Computed values

amorphous Ta66N34 by r2SCAN (remark: a learned potential made the glass; some cells are partly ordered; this method failed its lab check) -> total thermal conductivity (600 K) 6.84 W/(m K)
amorphous W69Y31 alloy by r2SCAN (remark: a learned potential made the glass; this method failed its lab check) -> total thermal conductivity (600 K) 9.10 W/(m K)
amorphous B37Ni63 alloy by r2SCAN (remark: a learned potential made the glass; this method failed its lab check) -> total thermal conductivity (100 K) 2.19 W/(m K), total thermal conductivity (150 K) 3.15 W/(m K), total thermal conductivity (200 K) 4.04 W/(m K), total thermal conductivity (250 K) 4.90 W/(m K), total thermal conductivity (400 K) 7.45 W/(m K), total thermal conductivity (500 K) 9.16 W/(m K)
amorphous Hf31Ni60Ta9 alloy by r2SCAN (remark: a learned potential made the glass; some cells are partly ordered; this method failed its lab check) -> total thermal conductivity (600 K) 8.97 W/(m K)
amorphous Zr31Cu27Mo26N16 by r2SCAN (remark: a learned potential made the glass; this method failed its lab check) -> total thermal conductivity (600 K) 8.51 W/(m K)